We ran DFT-r2SCAN on vanadium iron germanide (V$_{2}$Fe$_{3}$Ge$_{2}$) (#160) and found that its vibrational entropy (50 K) is 4.9 J/(mol K), its vibrational entropy (100 K) is 32.9 J/(mol K), its vibrational entropy (200 K) is 105.7 J/(mol K), its vibrational entropy (298 K) is 163.8 J/(mol K), its vibrational entropy (600 K) is 278.6 J/(mol K) and its vibrational entropy (1000 K) is 366.1 J/(mol K).
When SrCaTe2 (P4/mmm) is calculated with r2SCAN+rVV10, the vibrational entropy (50 K) is 26.8 J/(mol K), the vibrational entropy (100 K) is 72.8 J/(mol K), the vibrational entropy (200 K) is 134.0 J/(mol K), the vibrational entropy (298 K) is 172.4 J/(mol K), the vibrational entropy (600 K) is 241.2 J/(mol K) and the vibrational entropy (1000 K) is 292.0 J/(mol K).